r2SCAN+rVV10 predicts that Cs<sub>2</sub>Np<sub>2</sub>Se<sub>6</sub>Zr (space group C2/m) has a formation energy of -1.74 eV per atom.
MACE-MPA-0 (machine-learned potential) gives AgKNbO<sub>4</sub>Rb (space group I-4) a formation energy of -1.94 eV per atom.
r2SCAN+U gives BaCrF<sub>6</sub>Rb (space group Imma) a formation energy of -3.44 eV per atom.
r2SCAN+rVV10 gives Mg<sub>4</sub>STe<sub>3</sub> (space group Pmn2<sub>1</sub>) a formation energy of -1.17 eV per atom.
r2SCAN meta-GGA gives GaMg<sub>2</sub>Pd<sub>5</sub>Si<sub>2</sub> (space group P4/mbm) a formation energy of -0.61 eV per atom.
r2SCAN meta-GGA gives AlGa<sub>3</sub>N<sub>2</sub>P<sub>2</sub> (space group Pmm2) a formation energy of -0.47 eV per atom.
r2SCAN meta-GGA predicts that Ag<sub>3</sub>Al<sub>4</sub>Ga (space group R-3m) has a formation energy of 0.02 eV per atom.
r2SCAN+SOC predicts that Hf<sub>2</sub>N<sub>4</sub>Zr<sub>3</sub> (space group P-3m1) has a formation energy of -1.73 eV per atom.